C₁₄H₁₄N₈NiO₂ (No. 14) by r²SCAN+rVV10 -> elastic constant (C44) 12.2 GPa, elastic constant (C55) 7.8 GPa, elastic constant (C66) 17.3 GPa, elastic constant (C15) -3.3 GPa, elastic constant (C25) -7.8 GPa, elastic constant (C35) -1.9 GPa
Sc2Rh5Si (Pbam) by r2SCAN -> volume 14.5 Å³ per atom
ZnSb₂O₃Cl₂ (No. 62) by r²SCAN+rVV10 and r²SCAN -> strongest infrared line 545 cm-1, strongest infrared line's intensity 1310 km/mol, total infrared intensity 4617 km/mol, highest polar longitudinal frequency 810 cm-1
In2AsP (P-4m2), holes by r²SCAN with spin–orbit coupling (remark: The undoped crystal's own electrons and holes change the coefficient by 10 μV/K or more up to 10¹⁸ per cm³ at 600 K and up to 10¹⁹ at 900 K, and the second set's often at heavier doping and lower temperature too. Those values hang on the gap, and on giving electrons and holes the same relaxation time. r2SCAN usually makes a gap too narrow. HSE06 gives these bands a gap of 0.81 eV) -> Seebeck coefficient at 900 K (doping 1e+18 per cm³) 66 μV/K, Seebeck coefficient at 900 K (doping 1e+19 per cm³) 442 μV/K, Seebeck coefficient at 900 K (doping 1e+20 per cm³) 271 μV/K, Seebeck coefficient at 900 K (doping 1e+21 per cm³) 118 μV/K
BaV8O16 (P-1) by HSE06 -> sizes of the largest moments within atomic spheres (V) 1.46 μB
Se (Cc) by r²SCAN+rVV10 -> electron mass (at 2° from a) 0.51 m_e, electron mass (along b) 0.63 m_e, electron mass (at 2° from the normal to the ab plane) 0.98 m_e
SrCuMg30O32 (P4/mmm) by r²SCAN+U -> energy above hull 52 meV/atom, density 3.77 g/cm³
YbNi3 (R-3m) by r2SCAN -> electrons per atom (filled shells, Yb 5d) 2.3, band centre from the Fermi level (filled shells, Yb 5d) -2.93 eV, electrons per atom (filled shells, Yb 4f) 13.6, band centre from the Fermi level (filled shells, Yb 4f) -0.63 eV, electrons per atom (filled shells, Ni 3d) 8.8, band centre from the Fermi level (filled shells, Ni 3d) -1.94 eV
LiNiPO4 (Cmcm), at 300 K by r²SCAN+U -> cubic forces at classical thermal displacements percent of harmonic 14, four phonon percent of heat carrying phonons scattering 6, tunnelling percent of conductivity 4
BaSb₂B₂O₇ (No. 155) by r2SCAN (remark: signs depend on the cell's orientation) -> piezoelectric stress coefficient (e11) 0.07 C/m², piezoelectric stress coefficient (e14) -0.25 C/m²
HfZr₄N₆ (No. 63) by r2SCAN -> density 7.77 g/cm³, energy above competing phases 39 meV/atom, cohesive energy 7.10 eV/atom, states at Fermi level 0.24 per eV per atom
TiMoAl₆ (No. 123) by r2SCAN -> permittivity at 633 nm (ε1) 8.1, permittivity at 633 nm (ε2) 21
parakeldyshite (Na₂ZrSi₂O₇) (No. 2), (110) face, O termination above Na by r2SCAN -> calculated gap at face 4.58 eV
LaRuIn₄ (No. 51) by r2SCAN -> electrons per atom (filled shells, La 5d) 2.1, band centre from the Fermi level (filled shells, La 5d) -2.09 eV, electrons per atom (filled shells, La 4f) 0.2, band centre from the Fermi level (filled shells, La 4f) -1.07 eV, electrons per atom (filled shells, Ru 4d) 7.5, band centre from the Fermi level (filled shells, Ru 4d) -1.77 eV
Zr3VRu4 (P4/mmm) by r2SCAN -> mean field temperature 176 K, magnon bandwidth 98 meV, fastest magnon speed 43 km/s
Th₂N₂Se (No. 164), evaluated at temperature T = 300 K by r2SCAN -> lattice thermal conductivity (a) 19 W/(m K), lattice thermal conductivity (b) 19 W/(m K), lattice thermal conductivity (c) 8.0 W/(m K)